Crystal  Space group  Functional  Curium 6d projected DOS at the Fermi energy per eV per curium atom  Curium 5f projected DOS at the Fermi energy per eV per curium atom  Cr 3d partial density of states at the Fermi level per eV per Cr atom  B 2p partial density of states at the Fermi level per eV per B atom
CmCr$_2$B$_6$  Immm, #71  r2SCAN  0.17  0.20  0.97  0.098